First-principles data

MoRuGe(11-20) [P-6m2] (thickness t = 4.2 Å) was studied in PBEsol+DMFT, where its linear specific heat coefficient γ equals 6.636 mJ/(mol K²). Within r2SCAN, YPt<sub>3</sub>B [P4mm] is found to have an energy above the convex hull of 0.0 meV atom⁻¹, an atomization energy per atom of 6.48 eV atom⁻¹, a density of states at the Fermi level of 0.17 per eV per atom, a Sommerfeld parameter γ from the bare DOS at E<sub>F</sub> of 1.95 mJ/(mol K²), a density of 14.39 g/cc and a SOC-corrected formation energy of -0.970 eV atom⁻¹. When Zn2SiO4 (willemite, R-3) is measured, the heat capacity is 123.3 J/(mol K) (298 K). zinc silicate-III (Zn2SiO4) [Pnma] was studied in r²SCAN, quasi-harmonic to first order, at constant pressure, with the electrons' part, if any, where its r2SCAN isobaric heat capacity at 300 K equals 123.2 J/(mol K). Within r2SCAN, Cu2InGaSe4 [I-4] is found to have a volume V at T = 300 K of 23.40 Å³/atom, a mass density at 300 K of 5.57 g/cc, a static-lattice bulk modulus of 65 GPa, a volumetric elastic modulus at 0 K of 64 GPa, a volumetric elastic modulus at 300 K of 63 GPa and a heat capacity C<sub>p</sub> at 300 K of 192.0 J/(mol K). Hf<sub>3</sub>Pd<sub>12</sub>Ga [P4/mmm] was studied in r2SCAN, where its energy above the convex hull equals 0.0 meV atom⁻¹, its atomization energy per atom equals 5.25 eV atom⁻¹, its density of states at the Fermi level equals 0.13 per eV per atom, its Sommerfeld parameter γ from the bare DOS at E<sub>F</sub> equals 4.8 mJ/(mol K²), its density equals 12.59 g/cc and its SOC-corrected formation energy equals -0.799 eV atom⁻¹. ordered inverse spinel Mg<sub>2</sub>MnO<sub>4</sub> was studied in r²SCAN+U, where its C<sub>V</sub> at 50 K equals 5.6 J/(mol K), its C<sub>V</sub> at 100 K equals 30.1 J/(mol K), its C<sub>V</sub> at 200 K equals 88.2 J/(mol K), its C<sub>V</sub> at 298 K equals 123.2 J/(mol K), its C<sub>V</sub> at 600 K equals 158.9 J/(mol K) and its C<sub>V</sub> at 1000 K equals 168.7 J/(mol K). EuY<sub>2</sub>S<sub>3</sub> [P-3m1] was studied in r2SCAN, where its energy above the convex hull equals 1 meV atom⁻¹, its atomization energy per atom equals 5.55 eV atom⁻¹, its density of states at the Fermi level equals 0.35 per eV per atom, its Sommerfeld parameter γ from the bare DOS at E<sub>F</sub> equals 4.98 mJ/(mol K²) and its density equals 5.30 g/cc. Within r2SCAN, Hf<sub>4</sub>CN<sub>2</sub> [C2/m] is found to have an energy above the convex hull of 102 meV atom⁻¹, an atomization energy per atom of 7.47 eV atom⁻¹, a density of states at the Fermi level of 0.25 per eV per atom, a Sommerfeld parameter γ from the bare DOS at E<sub>F</sub> of 4.13 mJ/(mol K²), a density of 13.19 g/cc and a SOC-corrected formation energy of -1.378 eV atom⁻¹. manganese mononitride (MnN) [Pmmn] was studied in r2SCAN, where its energy above the convex hull equals 174 meV atom⁻¹, its atomization energy per atom equals 4.42 eV atom⁻¹, its density of states at the Fermi level equals 0.35 per eV per atom, its Sommerfeld parameter γ from the bare DOS at E<sub>F</sub> equals 1.66 mJ/(mol K²) and its density equals 4.91 g/cc. Within PBEsol+DMFT, TiVN2 [R-3m] (-2.4% uniaxial strain along [11-20]) is found to have a linear specific heat coefficient γ of 8.388 mJ/(mol K²). BaMg5In7 [Imm2] was studied in r2SCAN, where its energy above the convex hull equals 38 meV atom⁻¹, its atomization energy per atom equals 2.35 eV atom⁻¹, its density of states at the Fermi level equals 0.36 per eV per atom, its Sommerfeld parameter γ from the bare DOS at E<sub>F</sub> equals 11.2 mJ/(mol K²) and its density equals 5.35 g/cc. Ti<sub>13</sub>Nb<sub>3</sub> [Amm2] was studied in r2SCAN, where its energy above the convex hull equals 65 meV atom⁻¹, its atomization energy per atom equals 4.95 eV atom⁻¹, its density of states at the Fermi level equals 1.20 per eV per atom, its Sommerfeld parameter γ from the bare DOS at E<sub>F</sub> equals 45.4 mJ/(mol K²) and its density equals 5.29 g/cc. YCo<sub>2</sub>Sn<sub>2</sub> [P2<sub>1</sub>/m] was studied in r2SCAN, where its energy above the convex hull equals 179 meV atom⁻¹, its atomization energy per atom equals 4.22 eV atom⁻¹, its density of states at the Fermi level equals 0.62 per eV per atom, its Sommerfeld parameter γ from the bare DOS at E<sub>F</sub> equals 7.35 mJ/(mol K²), its density equals 7.62 g/cc and its SOC-corrected formation energy equals -0.204 eV atom⁻¹. Within r2SCAN, GdCu<sub>4</sub>Al<sub>8</sub> [I4/mmm] is found to have an energy above the convex hull of 0.0 meV atom⁻¹, an atomization energy per atom of 4.06 eV atom⁻¹, a density of states at the Fermi level of 0.25 per eV per atom, a Sommerfeld parameter γ from the bare DOS at E<sub>F</sub> of 7.8 mJ/(mol K²) and a density of 5.34 g/cc. eta-Mo<sub>3</sub>Mn<sub>3</sub>C (double counting: fixed, bands: pbesol, kelvin: 600) was studied in PBEsol+DMFT at 600 K with a fixed double counting, where its minimum of the magnetic-ion character at the VBM and at the CBM (DMFT, 0 if gapless or if the gap is set by a wide band) equals 0.00 % and its electronic heat capacity coefficient by DMFT equals 37.1 mJ/(mol K²). Within r2SCAN, LaAg3Ga [Cmcm] is found to have an energy above the convex hull of 81 meV atom⁻¹, an atomization energy per atom of 3.36 eV atom⁻¹, a density of states at the Fermi level of 0.50 per eV per atom, a Sommerfeld parameter γ from the bare DOS at E<sub>F</sub> of 5.95 mJ/(mol K²) and a density of 8.12 g/cc. LaY4 [R-3m] was studied in r2SCAN, where its atomization energy per atom equals 4.04 eV atom⁻¹, its density of states at the Fermi level equals 0.94 per eV per atom, its Sommerfeld parameter γ from the bare DOS at E<sub>F</sub> equals 11.05 mJ/(mol K²) and its density equals 4.79 g/cc. MgTi2Ir2CuGa2 [P-4m2] was studied in r2SCAN, where its energy above the convex hull equals 98 meV atom⁻¹, its atomization energy per atom equals 4.95 eV atom⁻¹, its density of states at the Fermi level equals 0.56 per eV per atom, its Sommerfeld parameter γ from the bare DOS at E<sub>F</sub> equals 10.56 mJ/(mol K²), its density equals 10.15 g/cc and its SOC-corrected formation energy equals -0.577 eV atom⁻¹. TiPdAs [Pnma] was studied in r2SCAN, where its energy above the convex hull equals 36 meV atom⁻¹, its atomization energy per atom equals 4.67 eV atom⁻¹, its density of states at the Fermi level equals 0.31 per eV per atom, its Sommerfeld parameter γ from the bare DOS at E<sub>F</sub> equals 2.19 mJ/(mol K²) and its density equals 8.08 g/cc. Within r²SCAN+rVV10, AgCd<sub>2</sub>AlSe<sub>4</sub> [I-42m] is found to have a vibrational entropy at 50 K of 64.0 J/(mol K), a vibrational entropy at 100 K of 140.0 J/(mol K), a vibrational entropy at 200 K of 251.2 J/(mol K), a vibrational entropy at 298 K of 324.0 J/(mol K), a vibrational entropy at 600 K of 459.2 J/(mol K) and a vibrational entropy at 1000 K of 560.0 J/(mol K). Within r2SCAN, Sr3SbBO3 [P63/mmc] is found to have a C<sub>V</sub> at 50 K of 49.6 J/(mol K), a C<sub>V</sub> at 100 K of 101.6 J/(mol K), a C<sub>V</sub> at 200 K of 140.0 J/(mol K), a C<sub>V</sub> at 298 K of 157.6 J/(mol K), a C<sub>V</sub> at 600 K of 182.4 J/(mol K) and a C<sub>V</sub> at 1000 K of 192.0 J/(mol K). amorphous Zn42Ge25In17Al16 oxide was studied in r²SCAN+rVV10 (remark: a learned potential made the glass), where its S<sub>vib</sub>(300 K) equals 2.44 k_B per atom and its zero point energy E<sub>ZP</sub> equals 70.0 meV atom⁻¹. NiCuP<sub>2</sub> [P-3m1] was studied in PBEsol+DMFT, where its linear specific heat coefficient γ equals 3.296 mJ/(mol K²). Within r²SCAN+rVV10, Tl<sub>3</sub>Cu<sub>2</sub>Br<sub>4</sub>Cl<sub>2</sub> [I4/mmm] is found to have an energy above the convex hull of 46 meV atom⁻¹, an atomization energy per atom of 2.94 eV atom⁻¹, a density of states at the Fermi level of 0.16 per eV per atom, a Sommerfeld parameter γ from the bare DOS at E<sub>F</sub> of 4.1 mJ/(mol K²), a density of 6.01 g/cc and a SOC-corrected formation energy of -0.717 eV atom⁻¹.